First-principles data

Calculations on monoclinic C4H14Br4N2Pd (space group P21/c, #14) with hybrid DFT (HSE06) yield a calculated smallest direct band-gap energy Eg,dir of 2.34 eV and a bandgap calculated with spin–orbit coupling (SOC) of 2.29 eV.
With DFT (PBEsol), we obtain for rhombohedral B4N2PAs (space group R3m, #160) (+2.4% uniaxial strain parallel to [11-20]) a V/N of 9.3 A^3/atom.
With DFT (r2SCAN), we obtain for monoclinic NaBa2Cu3S5 (space group C2/m, #12) a modulus of rigidity (G) of 24.8 GPa, a tensile modulus of 64.4 GPa, a Poisson ratio (ν) of 0.30, a crystal density of 4.59 g/cc, a bulk modulus (K) of 53.1 GPa and a universal anisotropic index of 0.53.
Calculations on the Re(Hf) defect in ferroelectric orthorhombic hafnium dioxide with r2SCAN with HSE06 band edges yield a N_unpaired (q = +3) of 0.00, a N_unpaired (q = +2) of 1, a N_unpaired (q = +1) of 2, a N_unpaired (q = -1) of 2 and a N_unpaired (q = -2) of 1.
With DFT (r2SCAN), we obtain for NbGe2 (space group I4/mmm) a modulus of rigidity (G) of 124 GPa and a tensile modulus of 292 GPa.
With rev-vdW-DF2, we obtain for trigonal MgGeIn2O5 (space group P3m1, #156) a V/N of 12.8 A^3/atom.
With DFT (r2SCAN), we obtain for the Hf(Y)–V(O) center in cubic yttrium(III) oxide a relative energy of the most stable configuration found at 4.97 Å separation (q = +3, closest pair set to zero) of 0.04 eV and a relative energy of the most stable configuration found at 5.23 Å separation (q = +3, closest pair set to zero) of 0.12 eV.
With r2SCAN+rVV10, we obtain for Pnnm nickel diantimonide (101) grown on P63/mmc AuSn(10-11) an interfacial work of separation of 1.22 J/m2, a shortest film–substrate distance of 2.61 Å and an interfacial contact potential of 0.00859 eV.
Calculations on trigonal CsK2F3 (space group P-3m1, #164) with CAM-B3LYP yield a calculated band gap Eg of 10.86 eV.
Calculations on monoclinic Li3Sr3La5O12 (space group Pm, #6) with DFT (r2SCAN) yield an energy above hull (E_hull) of 25 meV atom⁻¹, a cohesive energy per atom of 5.92 eV per atom and a crystal density of 5.84 g/cc.
Calculations on C16 Zr2Ni (space group I4/mcm) with EAM (force field) (remark: without LO-TO splitting) yield a top zone-centre optical mode of 263 cm-1.
With DFT (r2SCAN), we obtain for Zr3SnO8 (space group P-43m) a modulus of rigidity (G) of 44.9 GPa, a tensile modulus of 126 GPa, a Poisson ratio (ν) of 0.41, a crystal density of 6.41 g/cc, a bulk modulus (K) of 224 GPa and a universal anisotropic index of 2.2.
With DFT (r2SCAN), we obtain for monoclinic ThGeN (space group P21/m, #11) an absorption cross section per unit volume of a small sphere in water from 400 to 700 nm of 7.2 μm²/μm³ and an absorption cross section per unit volume of a small sphere in water from 700 to 1350 nm of 6.6 μm²/μm³.
Calculations on the rhombohedral LiTbSe2 (11-20) surface (space group R-3m, #166) (6.0 Å thick film) with DFT (r2SCAN) yield an E_vac − E_VBM of 4.52 eV.
Calculations on rhombohedral ScGa(BO3)2 (space group R-3, #148) (for T = 300 K) with DFT (r2SCAN) yield a lattice thermal conductivity κL in the a direction of 15 W/mK, a phonon thermal conductivity along b of 15 W/mK and a phonon thermal conductivity parallel to c of 13 W/mK.
With hybrid DFT (HSE06), we obtain for the Ga(i) defect in orthorhombic calcium thiogallate (CaGa2S4) (space group Fddd, #70) a charge-state transition level (3+/1+) referenced to the VBM of 0.85 eV, a charge-state transition level (3+/1+) under the CBM of 3.10 eV, a charge-state transition level (1+/1−) referenced to the VBM of 3.05 eV and a charge-state transition level (1+/1−) under the CBM of 0.90 eV.
Calculations on Zr3InC2 (space group P63/mmc) (face: (0 0 1)) with a learned potential, on slabs that it relaxed and DFT didn't yield an average surface energy of the equilibrium crystal shape from slabs relaxed with a machine-learned potential rather than DFT of 2.25 J/m2, a percentage area of the dominant form in the equilibrium habit, from slabs optimised with a machine-learned interatomic potential and not DFT of 35 %, an equilibrium crystal shape (ECS) flatness (slabs relaxed by ML potential, not DFT) of 1.03, an elongation of the Wulff construction from slabs optimized with a machine learning interatomic potential but not with DFT of 1, a Wulff particle sphericity Ψ (surface slabs relaxed by a machine-learning force field, not DFT) of 0.92 and an A({001})/A_total in the Wulff construction (slabs relaxed by MLIP only, not DFT) of 24.9 %.
Calculations on orthorhombic Cs2FeVS4 (space group Fddd, #70) with r2SCAN+rVV10 yield a minimum vanadium–sulfur bond distance d_min of 2.20 Å, a minimum iron–sulfur bond distance d_min of 2.27 Å and a minimum cesium–sulfur bond distance d_min of 3.52 Å.
With HSE06+SOC, we obtain for the ZnxCd1−xTe (x = 0.9375)–ZnS1−xTex (x = 0.875) heterointerface, strained to GaSb (110) a conduction band lineup (second layer measured from the first layer) of -0.240 eV, a valence band lineup (first layer measured from the second layer) of 0.033 eV, a calculated band gap of the first layer of 1.912 eV and a calculated band gap of the second layer of 1.704 eV.
Calculations on orthorhombic RuPt2NiAl4 (space group Cmmm, #65) with HISS+SOC yield a DOS within ~0.2 eV of EF of 0.211 states/eV per atom.
With r2SCAN-L, we obtain for perovskite potassium cobalt trifluoride (remark: in its own antiferromagnetic order) a magnetic moment of 0.00 Bohr magnetons per atom.
With DFT (PBEsol), we obtain for tetragonal ordered Zn0.5Cd0.5O (space group P-4m2, #115) a V/N of 13.9 A^3/atom.
Calculations on delafossite AgInO2 (space group R-3m) (-2% uniaxial strain along [11-20]) with DFT (r2SCAN) yield a frequency of the lowest Γ-point optical mode (negative values denote imaginary frequencies) of 79.56 cm-1.
With DFT (r2SCAN), we obtain for Sc2AuGa3 (space group Pmm2) a magnetization of 0.022 T and a spin polarization ratio at the Fermi level of -8 %.